Computed values

According to HSE06, La substituting for Zr (La_{Zr}) in HfZrO4 [Pc] (ordered alloy) (remark: the host may rearrange around La_Zr(+1)) has a transition level above valence band (+1/0) of 0.53 eV and a transition level below conduction band (+1/0) of 5.06 eV. At the HISS level, MoZn3 [Pmm2] (in the MoPd3 lattice) shows a calculated band gap of 0.0 eV. At the r2SCAN level, Li2TaNbO6 [R3] (remark: signs depend on the cell's orientation) shows a Pockels coefficient (r33) of 26.8 pm/V, a Pockels coefficient (r51) of 14.5 pm/V, a Pockels coefficient (r13) of 8.76 pm/V, a Pockels coefficient (r22) of 3.90 pm/V, a Pockels coefficient (r11) of -0.56 pm/V and a Pockels coefficient (r41) of 0.01 pm/V. At the r2SCAN level, ScZr4Ru [C2/m] shows a field gradient Vzz (Sc) of 1.37 ×10²¹ V/m², a field gradient's asymmetry (Sc) of 0.89, a quadrupole coupling size (Sc) of 7.27 MHz, a highest NQR line (Sc) of 1.43 MHz, a field gradient Vzz (Ru) of 7.76 ×10²¹ V/m² and a field gradient's asymmetry (Ru) of 0.19. At the r2SCAN level, ScRhAl2 [Pnma] shows a volume of 17 Å³ per atom. At the r²SCAN+rVV10 level, SrCaSeS [R3m] (for T = 300 K) shows a cubic forces at classical thermal displacements percent of harmonic of 18, a four phonon percent of heat carrying phonons scattering of 8 and a tunnelling percent of conductivity of 1. According to r2SCAN, ZnPt2In [Pmm2] has a lowest optical phonon at the zone centre (negative if imaginary) of 42.70 cm⁻¹. At the r²SCAN + SOC level, electrons as charge carriers in BaTaO2N [P4/mmm] (remark: The undoped crystal's own electrons and holes change the coefficient by 10 μV/K or more up to 10¹⁹ per cm³ at 900 K, and the second set's often at heavier doping and lower temperature too. Those values hang on the gap, and on giving electrons and holes the same relaxation time. r2SCAN usually makes a gap too narrow. HSE06 gives these bands a gap of 1.43 eV) shows a highest power factor over relaxation time (with a coefficient of at least 100 microvolt per K, 300 K) of 6.0 ×10¹⁰ W/(m K² s) and a highest power factor over relaxation time (with a coefficient of at least 100 microvolt per K, 600 K) of 33 ×10¹⁰ W/(m K² s). At the HSE06 level, ZnNi3(P2O7)2 [P21/c] shows a sizes of the largest moments within atomic spheres (Ni) of 1.74 μB. At the r²SCAN+SOC level, a neutral missing Sr atom (V_{Sr}) (18-fold site) in SrPt5Sb [P-1] (supercell of 42 atoms) shows a density of states within about 0.4 eV of the Fermi level of 0.613 states/eV per atom. According to r²SCAN+rVV10 with HSE06 band edges, scheelite-type SrZnF4(001) with a cubic ZnSe(100) overlayer has a valence offset (film less substrate) of 5.63 eV and a conduction offset (film less substrate) of 0.317 eV. According to HSE06, CaUGe2O7 [C2] has a sizes of the largest moments within atomic spheres (U) of 1.68 μB. According to r2SCAN, Sm3Co2Ge4 [C2/m] has an elastic constant (C46) of 7.0 GPa. According to PET-OMAD-S (machine-learned potential), Ba4Co4SiGe3 [I4mm] ((001) in-plane biaxial strain of -1%) has a volume of 26 Å³ per atom. At the r2SCAN level, a (100)-oriented surface of Sc4HO3 [Pm-3m] shows a surface energy of 1.1 J/m². At the HSE06 level, a Te interstitial (Te_{i}) in Mg2TeS [P3m1] (remark: further charges may be stable) shows a transition level above valence band (+2/0) of 0.03 eV and a transition level below conduction band (+2/0) of 2.37 eV. According to r²SCAN+rVV10, SrBiAuSe3 [P21/m] has a mean Bader charge (Sr) of 1.50 e, a mean Bader charge (Bi) of 1.13 e, a mean Bader charge (Au) of -0.07 e and a mean Bader charge (Se) of -0.86 e. At the PBEsol level, PbSn4Te5 [C2/m] shows an energy of formation of -0.3 eV per atom. According to Boltzmann equation in r²SCAN, with Li's mass set to 23, LiSi2N3 [Cmc21] (temperature: 300, mass of: Li, mass: 23.0) has a mean lattice thermal conductivity at 300 K by the Boltzmann equation in r2SCAN, with one element's mass changed of 30.45 W/(m K), a lattice thermal conductivity in its best direction at 300 K by the Boltzmann equation in r2SCAN, with one element's mass changed of 33.30 W/(m K), a lattice thermal conductivity in its worst direction at 300 K by the Boltzmann equation in r2SCAN, with one element's mass changed of 26.09 W/(m K), a ratio of the best direction's lattice thermal conductivity to the worst's at 300 K by the Boltzmann equation in r2SCAN, with one element's mass changed of 1.28, a mean lattice thermal conductivity with one isotope of each element at 300 K by the Boltzmann equation in r2SCAN, with one element's mass changed of 31.23 W/(m K) and a mean width of the phonons, as a share of their frequency, at 300 K by the Boltzmann equation in r2SCAN, with one element's mass changed of 0.98 %. According to r²SCAN with HSE06 band edges, a Zn antisite on the Ga site (Zn_{Ga}) in stannite CuZn2GaSe4 (at the defect's most favorable μ limit) has a formation energy with Fermi level at valence band top (charge 0) of 0.91 eV and a formation energy with Fermi level at valence band top (charge -1) of 0.97 eV. At the r²SCAN+U level, MnGaRhO6 [P42nm] shows a shear modulus of 106 GPa, a Young's modulus of 277 GPa, a Poisson ratio of 0.30, a density of 6.03 g/cm³, a hydrostatic bulk modulus of 227 GPa and a universal anisotropy index of 2.3. At the r²SCAN+U level, Sr6FeIr2O12 [C2/m] shows a vibrational free energy (50 K) of 52 meV/atom, a vibrational free energy (100 K) of 50 meV/atom, a vibrational free energy (200 K) of 38 meV/atom, a vibrational free energy (298 K) of 16 meV/atom, a vibrational free energy (600 K) of -88 meV/atom and a vibrational free energy (1000 K) of -282 meV/atom. According to r2SCAN, the 155Gd Mössbauer spectrum of CsLiGd2O4 [Cmcm] has an isomer shift against a source in SmPd3 (Gd) of 0.48 mm/s, a quadrupole coupling (Gd) of 3.62 mm/s, a field gradient Vzz (Gd) of 8.22 ×10²¹ V/m² and a field gradient's asymmetry (Gd) of 0.50. At the r2SCAN level, In6WO12 [R-3] shows a highest polar longitudinal frequency of 698 cm-1. At the r2SCAN level, Sr3NF3 [Pm-3m] shows an energy of formation of -2.9 eV per atom. At the r2SCAN level, LaRuGa5 [P4/mmm] shows a nearest neighbours (Ru–Ga) of 2.56 Å and a nearest neighbours (La–Ga) of 3.11 Å. At the r²SCAN+rVV10 level, Cs3Ge2S4 [C2/c] shows a states at the Fermi level of 0.39 per eV per atom. At the r2SCAN level, LiNdSn [P63mc] shows an interband ε2 (0.5 eV) of 15, an interband ε2 (0.75 eV) of 19, an interband ε2 (1 eV) of 18, an interband ε2 (1.25 eV) of 18, an interband ε2 (1.5 eV) of 18 and an interband ε2 (2 eV) of 18. According to r2SCAN, Ti6CoAs2 [P-62m] has a net moment of 0.0 μB per atom. According to r²SCAN+rVV10, Li3PaV2Te6 [C2/m] has a net moment of 0.0 μB per atom. According to r2SCAN, LiCaTmF6 [P42nm] has a nearest neighbours (Li–F) of 2.10 Å, a nearest neighbours (Tm–F) of 2.13 Å and a nearest neighbours (Ca–F) of 2.22 Å. At the HSE12 level, Y2Ir3GaSi4 [C222] shows a density of states within about 0.4 eV of the Fermi level of 0.343 states/eV per atom.